crystal  space group  theory  result
K₂SrCd₂O₄  C2/m  r2SCAN+D3(BJ)-ATM  volume of the unit cell 331.1 Å³; number of atoms in the cell 18
Cd₃S₂Te  Imm2  Stillinger-Weber (force field)  volume of the unit cell 331.0 Å³; number of atoms in the cell 12
LaNiIn₃  I4̄m2  rMS-RPBEl  volume of the unit cell (Z = 2) 238.2 Å³; volume per atom 23.82 Å³
C₄H₁₀N₄S₂  P2₁/c  SevenNet-0+D3(BJ) (machine-learned potential)  volume of the unit cell (Z = 2) 380.0 Å³; volume per atom 9.500 Å³
Tl₃NbO₄  Pmn2₁  HSE06  volume of the unit cell 375.7 Å³; number of atoms in the cell 16
Sc₂S₃  Fddd  HSE06  volume of the unit cell 1706 Å³; number of formula units Z 16
HfNi2Cu3  Cmmm  vdW-DF2  volume of the unit cell 172.7 Å³; number of atoms in the cell 12; volume per atom 14.39 Å³
Lu₃ZrP₄  Pm3̄m  r2SCAN  volume of the unit cell (8 atoms) 161.4 Å³
Bi₂TeS₂  P321  rev-vdW-DF2  volume of the unit cell (Z = 14) 2111 Å³; volume per atom 30.16 Å³
PtSSe  P-3m1  vdW-DF3-opt2  volume of the unit cell 116.8 Å³; number of formula units Z 2
Pb₃SeO₆  R3̄  SCAN+rVV10  volume of the unit cell (hexagonal axes, Z = 3) 432.7 Å³
Mn₂Al₃Ge  C2  r2SCAN  volume of the unit cell 170.5 Å³; number of formula units Z 2; volume per atom 14.21 Å³
ordered HfS₁.₂₅Te₀.₇₅  P3m1  rVV10  volume of the unit cell 311.7 Å³; number of atoms in the cell 12
ZnCd₅SnO₈  Immm  r2SCAN  volume of the unit cell 401.6 Å³; number of formula units Z 2; volume per atom 13.39 Å³
TaCu₂Al  P4mm  r2SCAN  volume of the unit cell (4 atoms) 55.38 Å³; volume per atom 13.84 Å³
Ba3Sb2Si2  Immm  PBEsol  volume of the unit cell (14 atoms) 461.3 Å³
Mg₄VO₅  I4/m  r2SCAN+U+rVV10  volume of the unit cell (20 atoms) 188.4 Å³; volume per atom 9.420 Å³
AlGa₃AsSb₃  P3m1  r2SCAN  volume of the unit cell 220.2 Å³; number of formula units Z 1; volume per atom 27.52 Å³
Au₇Ag₂  P3̄1m  PBEsol  volume of the unit cell (Z = 1) 152.1 Å³
B₃NP₂  Imm2  PET-MAD-S 1.6 (machine-learned potential)  volume of the unit cell (Z = 2) 115.7 Å³
MgZnF2  R-3m  r2SCAN  volume of the unit cell (hexagonal axes) 193.1 Å³; number of formula units Z 3; volume per atom 16.09 Å³
Pb₃WO₆  P2₁/m  PBE  volume of the unit cell (20 atoms) 412.8 Å³
Lu₂CoTiO₆  Fm3̄m  PET-OMat-S (machine-learned potential)  volume of the unit cell 446.7 Å³; number of formula units Z 4
IrGaS  Pmn2₁  rVV10  volume of the unit cell 103.5 Å³; number of formula units Z 2